Computed values

Within r2SCAN with HSE06 band edges, the C<sub>N</sub> defect in LiBa<sub>2</sub>ReN<sub>4</sub> in No. 11 (Wyckoff position 2e (0.38, 0.25, 0.63), at the chemical potential limit most favorable to the defect) is found to have a formation energy with Fermi level at valence band top (charge 0) of 1.85 eV and a formation energy with Fermi level at valence band top (charge -1) of 3.15 eV.
The S<sub>Zn</sub> defect in ordered Hg<sub>0.75</sub>Zn<sub>0.25</sub>S in No. 215 (optimal growth conditions for forming the defect) was studied in r2SCAN+rVV10 with HSE06 band edges, where its formation energy with Fermi level at valence band top (charge +4) equals 0.97 eV, its formation energy with Fermi level at valence band top (charge +2) equals 0.78 eV, its formation energy with Fermi level at valence band top (charge +1) equals 1.11 eV, its formation energy with Fermi level at valence band top (charge 0) equals 1.75 eV and its formation energy with Fermi level at valence band top (charge -1) equals 2.89 eV.
A vanadium substitutional on Y in YBiSe<sub>3</sub> in No. 11 (optimal growth conditions for forming the defect) was studied in r2SCAN+rVV10 with HSE06 band edges, where its formation energy with Fermi level at valence band top (charge +2) equals 0.49 eV, its formation energy with Fermi level at valence band top (charge +1) equals 0.48 eV, its formation energy with Fermi level at valence band top (charge 0) equals 0.75 eV and its formation energy with Fermi level at valence band top (charge -1) equals 1.69 eV.
Er on La's site in La3Cu3Bi4 in I-43d (in the growth that favours it most) was studied in r2SCAN+rVV10 with HSE06 band edges, where its formation energy with Fermi level at valence band top (charge 0) equals 0.31 eV.
Within r2SCAN with HSE06 band edges, the Sr<sub>i</sub> defect in Sr<sub>2</sub>ZnN<sub>2</sub> in No. 139 (optimal growth conditions for forming the defect) is found to have a formation energy with Fermi level at valence band top (charge +2) of 1.58 eV.
Within r2SCAN with HSE06 band edges, the In<sub>Ga</sub> defect in ordered In<sub>1.5</sub>Ga<sub>0.5</sub>O<sub>3</sub> in No. 148 (3b position, fractional coordinates 0, 0, 0.5, optimal growth conditions for forming the defect) is found to have a formation energy with Fermi level at valence band top (charge 0) of 0.25 eV.
The Al<sub>As</sub> defect in arsenic triselenide (As<sub>2</sub>Se<sub>3</sub>) in No. 62 (Wyckoff 4c, x = 0.37, y = 0.25, z = 0.96, in the chemical potential limit that most favors the defect) was studied in r2SCAN+rVV10 with HSE06 band edges (remark: further charges may be stable; The perfect crystal gains by a distortion that a defect or a carrier set off in another calculation, so it is probably unstable at 0 K, and these numbers are for the undistorted form), where its formation energy with Fermi level at valence band top (charge 0) equals 0.48 eV and its formation energy with Fermi level at valence band top (charge -2) equals 2.76 eV.
Within r2SCAN with HSE06 band edges, the Vac<sub>Ba</sub> defect in BaSr<sub>2</sub>MgSi<sub>2</sub>O<sub>8</sub> in No. 164 (optimal growth conditions for forming the defect) (remark: further charges may be stable) is found to have a formation energy with Fermi level at valence band top (charge -1) of 5.14 eV and a formation energy with Fermi level at valence band top (charge -2) of 6.84 eV.
Nd on Ag's site in AgScSe2 in P-3m1 (in the growth that favours it most) was studied in r2SCAN with HSE06 band edges (remark: further charges may be stable), where its formation energy with Fermi level at valence band top (charge +2) equals 0.14 eV, its formation energy with Fermi level at valence band top (charge +1) equals 1.60 eV and its formation energy with Fermi level at valence band top (charge 0) equals 3.10 eV.
Within r2SCAN with HSE06 band edges, the Be<sub>i</sub> defect in HgBeSe<sub>2</sub> in No. 33 (optimal growth conditions for forming the defect) is found to have a formation energy with Fermi level at valence band top (charge +2) of 0.07 eV and a formation energy with Fermi level at valence band top (charge 0) of 3.06 eV.
Within r2SCAN with HSE06 band edges, Li on Sr's site in Sr2InTaO6 in P21/c (in the growth that favours it most) is found to have a formation energy with Fermi level at valence band top (charge +1) of 1.65 eV, a formation energy with Fermi level at valence band top (charge 0) of 2.35 eV and a formation energy with Fermi level at valence band top (charge -1) of 3.30 eV.
The Hg<sub>Zn</sub> defect in ordered Hg<sub>0.5</sub>Zn<sub>0.5</sub>S in No. 8 (Wyckoff site 2a, (x, y, z) = (0.49, 0, 0.48), atomic chemical potentials minimizing the defect formation energy) was studied in r2SCAN with HSE06 band edges, where its formation energy with Fermi level at valence band top (charge +2) equals 0.29 eV and its formation energy with Fermi level at valence band top (charge 0) equals 0.13 eV.